{"compound": "Hf₂RuAl₃", "space_group": "P6₃/mmc", "method": "PBEsol", "volume of the unit cell (Z = 2) [Å³]": 197.6, "volume per atom [Å³]": 16.47}
{"compound": "CuPt-ordered Ga2PAs", "space_group": "R3m", "method": "WC", "volume of the unit cell (hexagonal axes) [Å³]": 261.3, "number of formula units Z": 3}
{"compound": "Ba₄SrLa₃Te₈", "space_group": "R3̄m", "method": "r²SCAN+rVV10", "volume of the unit cell (hexagonal axes, Z = 3) [Å³]": 1829}
{"compound": "Pd₃Ge", "space_group": "Fm3̄m", "method": "PBEsol", "volume of the unit cell [Å³]": 232.5, "number of formula units Z": 4, "volume per atom [Å³]": 14.53}
{"compound": "Sb₄Se₃Te₂S", "space_group": "Cm", "method": "PBE+D3(BJ)", "volume of the unit cell [Å³]": 551.8, "number of formula units Z": 2, "volume per atom [Å³]": 27.59}
{"compound": "KRuO₃", "space_group": "P6₃/mmc", "method": "r2SCAN", "volume of the unit cell (20 atoms) [Å³]": 263.6}
{"compound": "K₃ReH₆", "space_group": "Fm3̄m", "method": "r2SCAN", "volume of the unit cell [Å³]": 620.2, "number of formula units Z": 4}
{"compound": "Cu₂CdSnS₂Te₂", "space_group": "Fmm2", "method": "PBEsol", "volume of the unit cell [Å³]": 793.3, "number of formula units Z": 4}